{"compound": "NH4RbSO4", "space_group": "Pnma", "method": "r²SCAN", "E above hull [meV atom⁻¹]": 4, "crystal binding energy relative to isolated atoms [eV/atom]": 3.90, "density [g/cc]": 2.69}
{"compound": "RbSrErBr₆", "space_group": "P3̄1c, no. 163", "method": "r2SCAN+rVV10", "remark": "4f levels left out", "E above hull [meV atom⁻¹]": 33, "density [g/cc]": 3.94}